HSE06 hybrid DFT predicts that MgNiMn₃O₈ (#31) (temperature: 300) has a 4-phonon scattering normalised by total scattering for heat-transporting modes at room temperature (phonon Boltzmann equation, HSE06 hybrid DFT) of 3.6 % and a HSE06 BTE mean free path Λ$_{50}$ at 50% thermal conductivity accumulation at room temperature of 65.9 nm.
HSE06 hybrid DFT gives MgNi$_{2}$F$_{6}$ (P4$_{2}$/mnm, No. 136) (temperature: 300, grain: 20) a 4-phonon scattering normalised by total scattering for heat-transporting modes at room temperature (phonon Boltzmann equation, HSE06 hybrid DFT) of 6.3 % and a HSE06 BTE mean free path Λ$_{50}$ at 50% thermal conductivity accumulation at room temperature of 27.6 nm.